Computed values

Formula, Symmetry, Method, Remark, Total spin moment per formula unit [μB]
CaZrP2, #141, r2SCAN meta-GGA, -, 0.00
CoNiAl2, #123, DFT (PBE), -, 0.53
TlPrS2, #166, r2SCAN+rVV10, 4f moments left out, 0.00
ThTeCl2, #11, r2SCAN+D4, -, 0.00
FePdB2, I-4m2, DFT (PBEsol), another spin order may be lower, 0.77
PbHg2Se2Cl2, #24, DFT (PBE), -, 0.00
Rh3Au, #221, DFT-LDA, -, 0.00
Sr2CoSi2O7, #15, r2SCAN+U, -, 0.00
Hg2TeS, Cm, r2SCAN+rVV10, -, 0.00
PrAu2Si2, #139, DFT (PBE), 4f moments left out, 0.00
LaHgCd, #187, r2SCAN meta-GGA, -, 0.23
HgAl2GeAs4, I-42m, r2SCAN+rVV10, -, 0.00
Ti12TaSn3, Pmmm, r2SCAN meta-GGA, -, 5.39
CuMn7O12, #44, r2SCAN meta-GGA, -, 16.0
Ra2NdTaO6, #225, r2SCAN meta-GGA, 4f moments left out, 0.00
Ba2SiSe2S2, P21/m, r2SCAN+rVV10, -, 0.00
V3CP, #63, DFT (PBEsol), -, 0.00
K3HgI5, #36, r2SCAN+rVV10, -, 0.00
Na4Al2Si4O12(O2), #42, r2SCAN meta-GGA, -, 0.00
ScZrSi2, #38, r2SCAN meta-GGA, -, 0.00
Sn5Te4S, #160, HSE06+D3, -, 0.00
Ba2FeF6, #139, DFT-LDA, other calculations of this phase find no net moment, 4.00
CrPt2Cd, #123, HSE06 hybrid DFT, -, 0.00
Y5MoWS12, #5, DFT (PBEsol), "doubtful: a missing or small moment may come from starting with too little spin, or none; another spin order may be lower", 0.77
beta-CuSCN, #186, r2SCAN meta-GGA, -, 0.00
CuInNpSe3, #63, r2SCAN+rVV10, -, 0.00
NaLaTi2O6, #63, r2SCAN meta-GGA, -, 0.00
NaBiCd2F8, #139, r2SCAN meta-GGA, -, 0.00
orthorhombic CsPbBr3, Pnma, DFT (PBE), -, 0.00
YMgCo2, #51, DFT (PBEsol), the magnetic order is undecided, 2.21
VMnNi2Sb2, #160, r2SCAN meta-GGA, -, 6.01
GeO, P21/c, vdW-DF3-opt2, -, 0.00